Formula; Symmetry; Method; Volume per atom [Å³ per atom]
Cr6N; P-31m, trigonal; BLYP; 11.3